Computed values

With r2SCAN, we obtain for SrCu2In3 (P6/mmm) an unscreened intraband plasma energy of 5.87 eV, a lowest plasmon excitation energy of 11.65 eV, a plasmonic quality factor −ε1/ε2 at 633 nm of 0.58, a percentage of solar radiation absorbed by an opaque slab of 32 %, a light transmittance τv of a 10 nm layer of 26 % and a width of the hyperbolic frequency range of 0.00 eV.